DFT results

| compound | symmetry | theory | result |
|---|---|---|---|
| Zn4GaAlO7 | P6_3/mmc, No. 194 | MACE-MPA-0 (machine-learned potential) | cell volume V (26 atoms) 296.5 Å³ |
| NiCu2Al | R3m | PET-OMat-S (machine-learned potential) | cell volume V (hexagonal axes, 12 atoms) 147.5 Å³; volume per atom 12.29 Å³ |